{"compound": "Ag2TcI6", "space_group": "R-3", "method": "HSE06+D3", "cell volume V (hexagonal axes, 27 atoms) [Å³]": 848.1}